Simulation summary

Task: estimate the an optimally tuned hybrid (PBE-based, with a spin-orbit correction) result for KTlS (potassium thallium sulfide) (space group P2_1/m).
Answer: excess of the minimum direct energy gap over E_g as predicted by the optimally tuned hybrid 0.24 eV

Q: What does an optimally tuned hybrid (PBE-based, with a spin-orbit correction) give for cubic Sr2MgWO6?
A: The excess of the minimum direct energy gap over E_g as predicted by the optimally tuned hybrid is 0.00 eV.